| compound | space group | method | result |
|---|---|---|---|
| Tl2LaBiSe4 | P2/m | r2SCAN+rVV10 | Tl 6s orbital occupancy per atom 1.9; centroid of the occupied Tl 6s PDOS (E_VBM = 0) -4.67 eV; Tl 6p orbital occupancy per atom 1.0; La 5d orbital occupancy per atom 1.8; La 4f orbital occupancy per atom 0.2; centroid of the occupied La 4f PDOS (E_VBM = 0) -1.51 eV |
| LaCu9Sn4 | I4/mcm | r2SCAN meta-GGA | Sn 5s orbital occupancy per atom 1.4; band center ε_5s − EF of occupied Sn states -8.30 eV; Sn 5p orbital occupancy per atom 3.2; band center ε_5p − EF of occupied Sn states -3.84 eV |
| YCmV2O8 | I-4m2 | r2SCAN meta-GGA | Y 4d orbital occupancy per atom 1.1; centroid of the occupied Y 4d PDOS (E_VBM = 0) -3.36 eV; number of electrons in occupied 6d states per curium atom 1.1; centre of the filled Cm 6d band with respect to the valence band maximum -3.39 eV; number of electrons in occupied 5f states per curium atom 7.1; centre of the filled Cm 5f band with respect to the valence band maximum -0.43 eV |
| huntite-type samarium ferroborate | - | r2SCAN+U | Sm 5d orbital occupancy per atom 1.1; centroid of the occupied Sm 5d PDOS (E_VBM = 0) -3.42 eV; Fe 3d orbital occupancy per atom 5.6; centroid of the occupied Fe 3d PDOS (E_VBM = 0) -5.87 eV; B 2p orbital occupancy per atom 1.0; centroid of the occupied B 2p PDOS (E_VBM = 0) -4.81 eV |
| BaLa3In2 | Pm | r2SCAN meta-GGA | Ba 5p orbital occupancy per atom 5.9; band center ε_5p − EF of occupied Ba states -14.17 eV; La 5d orbital occupancy per atom 2.2; band center ε_5d − EF of occupied La states -1.23 eV; La 4f orbital occupancy per atom 0.1; band center ε_4f − EF of occupied La states -0.75 eV |
| SrMn(AsO4)2 | C2/m | r2SCAN+U | O 2p orbital occupancy per atom 5.0; centroid of the occupied O 2p PDOS (E_VBM = 0) -2.51 eV |
| VMoC | P3m1 | r2SCAN meta-GGA | V 3d orbital occupancy per atom 3.8; band center ε_3d − EF of occupied V states -2.57 eV; Mo 4d orbital occupancy per atom 5.1; band center ε_4d − EF of occupied Mo states -3.24 eV; C 2p orbital occupancy per atom 3.2; band center ε_2p − EF of occupied C states -5.12 eV |
| C15 Laves phase TaV2 | - | r2SCAN meta-GGA | Ta 5d orbital occupancy per atom 4.0; band center ε_5d − EF of occupied Ta states -1.36 eV; V 3d orbital occupancy per atom 4.0; band center ε_3d − EF of occupied V states -1.12 eV |
| BaSr2SiO | P4/mmm | r2SCAN+rVV10 | Ba 5p orbital occupancy per atom 5.9; band center ε_5p − EF of occupied Ba states -13.82 eV; Si 3p orbital occupancy per atom 4.3; band center ε_3p − EF of occupied Si states -1.28 eV; O 2p orbital occupancy per atom 5.4; band center ε_2p − EF of occupied O states -4.52 eV |
| Ni15RhGe4 | P4/mmm | r2SCAN meta-GGA | Ge 4p orbital occupancy per atom 3.1; band center ε_4p − EF of occupied Ge states -4.99 eV |
| BaCoP2O7 | P-1 | r2SCAN+U | O 2p orbital occupancy per atom 5.1; centroid of the occupied O 2p PDOS (E_VBM = 0) -3.28 eV |
| SbAsTe3 | Pnma | r2SCAN+rVV10 | As 4p orbital occupancy per atom 3.0; centroid of the occupied As 4p PDOS (E_VBM = 0) -4.09 eV; Te 5s orbital occupancy per atom 1.9; centroid of the occupied Te 5s PDOS (E_VBM = 0) -11.15 eV; Te 5p orbital occupancy per atom 4.2; centroid of the occupied Te 5p PDOS (E_VBM = 0) -2.72 eV |